We ran r2SCAN on Sn-119 Mossbauer data on orthorhombic Sc3Ni4Sn4 in Immm, no. 71 and found that its average isomer shift relative to CaSnO3 or SnO2 is 1.72 mm/s.